Simulation summary

When Na2LiBiO4 (P-1) is calculated with r2SCAN+rVV10, the cell volume per atom is 12.1 Å3/atom.